First-principles data

cubic TiAuAl [F-43m]; DFT-r2SCAN; heat capacity Cv at 50 K: 15.3 J/(mol K); heat capacity Cv at 100 K: 38.4 J/(mol K); heat capacity Cv at 200 K: 61.2 J/(mol K); heat capacity Cv at 298 K: 68.1 J/(mol K); heat capacity Cv at 600 K: 73.2 J/(mol K); heat capacity Cv at 1000 K: 74.1 J/(mol K)
orthorhombic Ba2YInO5 [Cmc2_1]; DFT-r2SCAN; heat capacity Cv at 50 K: 45.9 J/(mol K); heat capacity Cv at 100 K: 101.7 J/(mol K); heat capacity Cv at 200 K: 166.5 J/(mol K); heat capacity Cv at 298 K: 193.5 J/(mol K); heat capacity Cv at 600 K: 216.0 J/(mol K); heat capacity Cv at 1000 K: 221.4 J/(mol K)
monoclinic ZnZrNb2O8 [P2]; DFT-r2SCAN; heat capacity Cv at 50 K: 32 J/(mol K); heat capacity Cv at 100 K: 92 J/(mol K); heat capacity Cv at 200 K: 181 J/(mol K); heat capacity Cv at 298 K: 228 J/(mol K); heat capacity Cv at 600 K: 277 J/(mol K); heat capacity Cv at 1000 K: 290 J/(mol K)
monoclinic C3H4KN7O [P2_1]; r2SCAN+rVV10; heat capacity Cv at 50 K: 45 J/(mol K); heat capacity Cv at 100 K: 91 J/(mol K); heat capacity Cv at 200 K: 138 J/(mol K); heat capacity Cv at 298 K: 176 J/(mol K); heat capacity Cv at 600 K: 272 J/(mol K); heat capacity Cv at 1000 K: 330 J/(mol K)
monoclinic PtF4 (platinum tetrafluoride) [P2/c]; r2SCAN+rVV10; heat capacity Cv at 50 K: 23.5 J/(mol K); heat capacity Cv at 100 K: 48.5 J/(mol K); heat capacity Cv at 200 K: 81.0 J/(mol K); heat capacity Cv at 298 K: 98.5 J/(mol K); heat capacity Cv at 600 K: 116.5 J/(mol K); heat capacity Cv at 1000 K: 121.5 J/(mol K)
TaS2 [R-3m]; r2SCAN+rVV10; heat capacity Cv at 50 K: 15.0 J/(mol K); heat capacity Cv at 100 K: 34.2 J/(mol K); heat capacity Cv at 200 K: 57.9 J/(mol K); heat capacity Cv at 298 K: 66.3 J/(mol K); heat capacity Cv at 600 K: 72.6 J/(mol K) [lab value: TaS2 (phase not stated): heat capacity = 69.9 J/(mol K) (298.15 K)]
trigonal Ca3Cu2Zn2As4 [P-3m1]; DFT-r2SCAN; heat capacity Cv at 50 K: 84 J/(mol K); heat capacity Cv at 100 K: 185 J/(mol K); heat capacity Cv at 200 K: 246 J/(mol K); heat capacity Cv at 298 K: 261 J/(mol K); heat capacity Cv at 600 K: 271 J/(mol K); heat capacity Cv at 1000 K: 273 J/(mol K)
rhombohedral La2MgPdO6 [R-3]; DFT-r2SCAN; heat capacity Cv at 50 K: 37 J/(mol K); heat capacity Cv at 100 K: 88 J/(mol K); heat capacity Cv at 200 K: 160 J/(mol K); heat capacity Cv at 298 K: 197 J/(mol K); heat capacity Cv at 600 K: 234 J/(mol K); heat capacity Cv at 1000 K: 243 J/(mol K)
monoclinic AsP3 [Cm]; r2SCAN+rVV10; heat capacity Cv at 50 K: 22.4 J/(mol K); heat capacity Cv at 100 K: 45.2 J/(mol K); heat capacity Cv at 200 K: 74.0 J/(mol K); heat capacity Cv at 298 K: 86.0 J/(mol K); heat capacity Cv at 600 K: 96.0 J/(mol K); heat capacity Cv at 1000 K: 98.4 J/(mol K)
triclinic ScPSe2S2 [P-1]; r2SCAN+rVV10; heat capacity Cv at 50 K: 36.6 J/(mol K); heat capacity Cv at 100 K: 77.4 J/(mol K); heat capacity Cv at 200 K: 117.0 J/(mol K); heat capacity Cv at 298 K: 132.0 J/(mol K); heat capacity Cv at 600 K: 144.6 J/(mol K); heat capacity Cv at 1000 K: 147.6 J/(mol K)
2H-silver gallium oxide (AgGaO2); DFT-r2SCAN; heat capacity Cv at 50 K: 16.0 J/(mol K); heat capacity Cv at 100 K: 35.6 J/(mol K); heat capacity Cv at 200 K: 64.0 J/(mol K); heat capacity Cv at 298 K: 79.2 J/(mol K); heat capacity Cv at 600 K: 93.6 J/(mol K); heat capacity Cv at 1000 K: 97.6 J/(mol K)
hexagonal Cu3Sn [P6_3/mmc]; DFT-r2SCAN; heat capacity Cv at 50 K: 37.6 J/(mol K); heat capacity Cv at 100 K: 73.6 J/(mol K); heat capacity Cv at 200 K: 92.0 J/(mol K); heat capacity Cv at 298 K: 96.0 J/(mol K); heat capacity Cv at 600 K: 98.8 J/(mol K); heat capacity Cv at 1000 K: 99.6 J/(mol K) [lab value: Cu3Sn (phase not stated): heat capacity = 101 J/(mol K) (298 K)]